Calculated properties

Interstitial O in BaSi(PO₄)₂ (C2/m, monoclinic) was studied in r2SCAN with HSE06 band edges (remark: further charges may be stable), where its unpaired electrons (charge +1) equals 1, its unpaired electrons (charge 0) equals 0.00 and its unpaired electrons (charge -2) equals 0.00.
Interstitial S in Ca5SeS4 (C2/m) was studied in r2SCAN with HSE06 band edges, where its unpaired electrons (charge +1) equals 1, its unpaired electrons (charge 0) equals 0.00 and its unpaired electrons (charge -2) equals 0.00.